Simulation summary

tetragonal Au6InSb (space group P4/mmm, no. 123) was studied in r2SCAN, where its imaginary dielectric function ε2 (interband only) at 3 eV equals 7.8 and its imaginary dielectric function ε2 (interband only) at 5 eV equals 5.4.
hexagonal Ca2PtGe3 (space group P6/mmm, no. 191) was studied in r²SCAN, from the optical spectrum, where its ωp,intra equals 3.32 eV.
Within r²SCAN+rVV10, tetragonal SrScAs (space group P4/nmm, no. 129) is found to have a magnitude of the Sc quadrupole coupling constant of 3.60 MHz, a highest Sc NQR frequency of 0.772 MHz, an arsenic electric field gradient (Vzz) of 5.22 ×10²¹ V/m², a ηQ(As) of 0.00, a magnitude of the As quadrupole coupling constant of 39.3 MHz and a highest As NQR frequency of 19.6 MHz.
the antifluorite lithium oxide (111)/monoclinic ScAl3N4(010) [wurtzite (11-20)] interface was studied in r²SCAN+rVV10 with HSE06 band edges, where its valence-band edge of Li2O above that of ScAl3N4 equals -0.669 eV and its conduction-band edge of Li2O above that of ScAl3N4 equals 0.958 eV.
trigonal Ba3Pt4In2Ga2 (space group P-3m1, no. 164) was studied in r2SCAN, where its resistivity–mean free path product along the worst axis equals 32.4 ×10⁻¹⁶ Ω m².
A neutral Zr vacancy in CuZrI6 (space group C2) (32-atom cell) was studied in B1WC (remark: doubtful), where its calculated largest Eg near the Fermi energy equals 0.818 eV.
Within r2SCAN, Cs3ZnSn4 (space group Pmmn) is found to have a zinc electric field gradient (Vzz) of -6.64 ×10²¹ V/m², a ηQ(Zn) of 0.52, a magnitude of the Zn quadrupole coupling constant of 19.6 MHz and a highest Zn NQR frequency of 5.60 MHz.
Within r²SCAN+SOC, orthorhombic Fe3Ni2 (space group Pmna, no. 53) is found to have an orbital contribution to the Ni magnetic moment with spins oriented along the a axis of 0.048 Bohr magnetons and a Ni orbital moment for magnetization along the b axis of 0.051 Bohr magnetons.
SrHf7O15 (space group P1) was studied in r²SCAN shifted to the HSE06 gap, where its direct absorption onset at α = 1 μm⁻¹ equals 6.12 eV, its calculated onset energy in excess of the band gap Eg equals 0.18 eV, its direct absorption onset at α = 10 μm⁻¹ equals 6.51 eV, its 589 nm absorption coefficient due to k-conserving transitions equals 0.00 per μm and its ideal solar cell efficiency for a 0.5 μm thick absorber with direct absorption only equals 0.0 %.
Within r²SCAN+SOC, holes in AgP3S6 (space group P2/c) is found to have a 300 K Seebeck coefficient when doped to 1e+18 carriers per cubic centimeter of 608 μV/K, a 300 K Seebeck coefficient when doped to 1e+19 carriers per cubic centimeter of 411 μV/K, a 300 K Seebeck coefficient when doped to 1e+20 carriers per cubic centimeter of 228 μV/K and a 300 K Seebeck coefficient when doped to 1e+21 carriers per cubic centimeter of 102 μV/K.
monoclinic NiPdIr4Si4 (space group C2/m, no. 12) was studied in r2SCAN, where its mass density equals 12.50 g/cm^3, its average distance from each atom to its closest neighbor equals 2.389 Å, its unit-cell edge length a equals 12.13 Å, its unit-cell parameter b equals 4.006 Å, its c-axis lattice parameter equals 6.913 Å and its lattice parameter β (conventional cell) equals 124.1 deg.
Within r2SCAN, orthorhombic ZnGaON (space group Pmc2_1, no. 26) is found to have a stiffness coefficient c11 of 267 GPa, a stiffness coefficient c12 of 127 GPa, a stiffness coefficient c13 of 101 GPa, a stiffness coefficient c22 of 254 GPa, a stiffness coefficient c23 of 89.7 GPa and a stiffness coefficient c33 of 291 GPa.
A (10-10) slab of trigonal Zn6S5Se (space group P31m, no. 157) (5.7 Å film) was studied in r2SCAN, where its surface energy equals 0.52 J m⁻².
Within PET-MAD-S 1.6 (machine-learned potential), trigonal BaMgPd2Al2 (space group P-3m1, no. 164) is found to have an atomic volume of 22.2 Å³/atom.
cubic antiperovskite Rb3OBr was studied in r²SCAN+rVV10, where its ΔE_hull equals 24 meV atom⁻¹, its cohesion energy equals 2.82 eV per atom and its mass density equals 3.66 g/cm^3.
Within r2SCAN, monoclinic Ag2In2SiS6 (space group Cc, no. 9) is found to have a nearest-neighbour bond length d(Si–S) of 2.12 Å, a nearest-neighbour bond length d(In–S) of 2.48 Å and a nearest-neighbour bond length d(Ag–S) of 2.54 Å.
La3NS3 (space group Pnma) was studied in HSE06, where its calculated electronic band gap equals 2.17 eV.
Within r2SCAN, rhombohedral YScAs2 (space group R-3m, no. 166) is found to have a plasma frequency of 2.21 eV, a root-mean-square Fermi velocity of 6.70 ×10⁵ m/s, a resistivity–mean free path product (ρλ) of 68.5 ×10⁻¹⁶ Ω m², a minimum unscreened plasma frequency of 2.21 eV, a plasma frequency along the direction where it is highest of 2.23 eV and a ρ0λ along the best axis of 67.5 ×10⁻¹⁶ Ω m².
Within PBEsol, tetragonal TiNb4 (space group I4/m, no. 87) is found to have an Allen–Dynes logarithmic average frequency of 14.0 meV, a defect-free London length λL of 52 nm and a relative spread of the superconducting gap Δk across the Fermi surface of 21 %.
Holes in Ba3In2(PO4)4 (space group P21/c) was studied in HSE06+SOC (remark: The holes are so heavy that they may hop rather than move in bands, which the calculation assumes), where its 300 K Seebeck coefficient when doped to 1e+18 carriers per cubic centimeter equals 724 μV/K, its 300 K Seebeck coefficient when doped to 1e+19 carriers per cubic centimeter equals 525 μV/K, its 300 K Seebeck coefficient when doped to 1e+20 carriers per cubic centimeter equals 327 μV/K and its 300 K Seebeck coefficient when doped to 1e+21 carriers per cubic centimeter equals 132 μV/K.
Within r²SCAN+rVV10, a film of orthorhombic scandium monosilicide (010) on C49 zirconium disilicide (021) is found to have a work of interfacial separation of 1.95 J m⁻², a smallest cross-interface atomic separation of 2.37 Å and a contact potential difference V_CPD of -2.15 eV.
trigonal PtRu2O6 (space group P-3m1, no. 164) was studied in r2SCAN, where its bulk/shear modulus ratio equals 1.92, its speed of longitudinal sound waves equals 6.09 km s⁻¹, its S-wave velocity VS equals 3.37 km s⁻¹, its average speed of sound equals 3.76 km s⁻¹, its characteristic Debye temperature Θ equals 503 K and its lower limit of lattice thermal conductivity equals 1.4 W m-1 K-1.
Within r2SCAN, orthorhombic Ir2CoSi (space group Cmcm, no. 63) (remark: metallic, and in good metals electrons carry most of the heat) is found to have a bulk/shear modulus ratio of 2.31, a speed of longitudinal sound waves of 5.13 km s⁻¹, a S-wave velocity VS of 2.68 km s⁻¹, an average speed of sound of 3.00 km s⁻¹, a characteristic Debye temperature Θ of 380 K and a lower limit of lattice thermal conductivity of 1.1 W m-1 K-1.
triclinic RbCe2Br8 (space group P-1, no. 2) was studied in r²SCAN+U, where its enthalpy of formation equals -1.97 eV per atom.